Within PBEsol, LaPtPd4 (#65) is found to have a unit-cell volume of 215.8 Å³ and a number of formula units Z of 2.
MoGa (I41/amd) was studied in PBEsol, where its unit-cell volume equals 241.2 Å³, its number of formula units Z equals 8 and its volume per atom equals 15.08 Å³.
Ag6As2O6SeS (#146) was studied in r2SCAN, where its unit cell volume (hexagonal axes, Z = 3) equals 840.8 Å³ and its volume per atom equals 17.52 Å³.
Within PBEsol, Ga5AlN4As2 (#8) is found to have a unit cell volume of 342.5 Å³ and a number of formula units Z of 2.
Hf5SSe8Te (#8) was studied in r2SCAN+D3(BJ), where its volume of the conventional unit cell equals 771.0 Å³ and its number of formula units Z equals 2.
Within r2SCAN, YTaAl (#129) is found to have a unit-cell volume (Z = 2) of 135.9 Å³.
BeAl2S4 (I-42m) was studied in r2SCAN, where its conventional cell volume equals 269.1 Å³ and its number of atoms in the cell equals 14.
Within PET-OMAD-S (machine-learned potential), Ti2PBr (#187) is found to have a volume of the conventional unit cell of 65.11 Å³ and a number of formula units Z of 1.
Within GFN1-xTB (tight binding), InGa2Al3As3P3 (#1) is found to have a cell volume V (24 atoms) of 543.7 Å³.
Within r2SCAN+D3(BJ), BiSb3Te6 (#6) is found to have a unit cell volume of 336.9 Å³ and a number of atoms in the cell of 10.
Within PET-OMat-S (machine-learned potential), CaZn2Al2 (#129) is found to have a unit cell volume of 197.1 Å³ and a number of atoms in the cell of 10.
Within r2SCAN, C49 titanium disilicide is found to have a unit cell volume (Z = 4) of 169.9 Å³.
Within r2SCAN, Ni6B5 (#62) is found to have a conventional cell volume (Z = 4) of 356.8 Å³.
VTaC (#11) was studied in optB88-vdW, where its unit-cell volume (Z = 2) equals 75.53 Å³.
C2N2H5Cl (#36) was studied in SevenNet-0+D3(BJ) (machine-learned potential) (remark: doubtful: it relaxed to a cell whose proportions differ from the given one's by over 8%), where its unit cell volume (40 atoms) equals 476.3 Å³.
HfTiW2C3 (Cm) was studied in r2SCAN, where its unit cell volume equals 167.7 Å³, its number of formula units Z equals 2 and its volume per atom equals 11.98 Å³.